Simulation summary

- palladium monoselenide [No. 84], n-type conduction: HSE06+SOC Seebeck coefficient at 900 K (doping 1e+18 per cm³) -114 μV/K, Seebeck coefficient at 900 K (doping 1e+19 per cm³) -145 μV/K, Seebeck coefficient at 900 K (doping 1e+20 per cm³) -135 μV/K
- Sr2InAlS5 [Cmc21], electrons: r2SCAN+SOC Seebeck coefficient at 900 K (doping 1e+18 per cm³) -652 μV/K, Seebeck coefficient at 900 K (doping 1e+19 per cm³) -456 μV/K, Seebeck coefficient at 900 K (doping 1e+20 per cm³) -273 μV/K, Seebeck coefficient at 900 K (doping 1e+21 per cm³) -124 μV/K
- Ba₄BiInO₈ [No. 65], n-type conduction: HSE06+SOC Seebeck coefficient at 900 K (doping 1e+18 per cm³) -560 μV/K, Seebeck coefficient at 900 K (doping 1e+19 per cm³) -363 μV/K, Seebeck coefficient at 900 K (doping 1e+20 per cm³) -181 μV/K, Seebeck coefficient at 900 K (doping 1e+21 per cm³) -67 μV/K
- tantalum(IV) oxide [No. 61], n-type conduction: HSE06+SOC Seebeck coefficient at 900 K (doping 1e+18 per cm³) -209 μV/K, Seebeck coefficient at 900 K (doping 1e+19 per cm³) -240 μV/K, Seebeck coefficient at 900 K (doping 1e+20 per cm³) -186 μV/K, Seebeck coefficient at 900 K (doping 1e+21 per cm³) -60 μV/K